Simulation summary

With r2SCAN with HSE06 band edges, we obtain for C_{N} in YZn₃N₃ (space group P6₃/mmc, no. 194) (4f site at fractional coordinates 1/3, 2/3, 0.08, in equilibrium with the competing phases the host would decompose into) a formation energy with Fermi level at valence band top (charge 0) of 3.90 eV and a formation energy with Fermi level at valence band top (charge -1) of 3.92 eV.
With r2SCAN+rVV10 with HSE06 band edges, we obtain for La_{Hg} in MgHgCd₂S₄ (space group I-42m, no. 121) (optimal growth conditions for forming the defect) a formation energy with Fermi level at valence band top (charge +1) of -0.03 eV, a formation energy with Fermi level at valence band top (charge 0) of 2.16 eV and a formation energy with Fermi level at valence band top (charge -1) of 4.62 eV.
Calculations on Zn vacancy in Zn3In2Se6 (space group R3) (in the growth that favours it most) with r2SCAN+rVV10 with HSE06 band edges yield a formation energy with Fermi level at valence band top (charge +3) of 1.92 eV, a formation energy with Fermi level at valence band top (charge +2) of 1.50 eV, a formation energy with Fermi level at valence band top (charge 0) of 1.32 eV, a formation energy with Fermi level at valence band top (charge -1) of 2.15 eV and a formation energy with Fermi level at valence band top (charge -2) of 3.45 eV.
Calculations on Hg_{Zn} in Hg₂ZnTe₃ (space group Cc, no. 9) (optimal growth conditions for forming the defect) with r2SCAN+rVV10 with HSE06 band edges yield a formation energy with Fermi level at valence band top (charge 0) of 0.04 eV.